Simulation summary

Task: estimate the r2SCAN+U result for F4MnNa [No. 14].
Answer: spin polarisation of the current along its most favourable direction 0.0 %, largest altermagnetic splitting between spin-up and spin-down bands 0.00 eV, average altermagnetic (AM) splitting of opposite-spin bands 0.000 eV and energy by which the lowest altermagnetic ordering is favored over its best non-AM competitor -9.9 meV per magnetic atom

Q: What does r2SCAN+U give for trivanadium pentoxide [No. 36]?
A: The spin polarisation of the current along its most favourable direction is 0.0 %, the largest altermagnetic splitting between spin-up and spin-down bands is 0.00 eV, the average altermagnetic (AM) splitting of opposite-spin bands is 0.000 eV and the energy by which the lowest altermagnetic ordering is favored over its best non-AM competitor is -28.2 meV per magnetic atom.

Q: What does r2SCAN+U give for LiMn2F6 [P42nm]?
A: The spin polarisation of the current along its most favourable direction is 0.0 %, the largest altermagnetic splitting between spin-up and spin-down bands is 0.00 eV, the average altermagnetic (AM) splitting of opposite-spin bands is 0.000 eV and the energy by which the lowest altermagnetic ordering is favored over its best non-AM competitor is -22.7 meV per magnetic atom.

Task: estimate the r2SCAN+U result for CoF4Li [No. 14].
Answer: spin polarisation of the current along its most favourable direction 0.0 %, largest altermagnetic splitting between spin-up and spin-down bands 0.00 eV, average altermagnetic (AM) splitting of opposite-spin bands 0.000 eV and energy by which the lowest altermagnetic ordering is favored over its best non-AM competitor -0.6 meV per magnetic atom

Task: estimate the r2SCAN+U result for Cl4Li2V [No. 74].
Answer: spin polarisation of the current along its most favourable direction 0.0 %, largest altermagnetic splitting between spin-up and spin-down bands 0.00 eV, average altermagnetic (AM) splitting of opposite-spin bands 0.000 eV and energy by which the lowest altermagnetic ordering is favored over its best non-AM competitor -0.6 meV per magnetic atom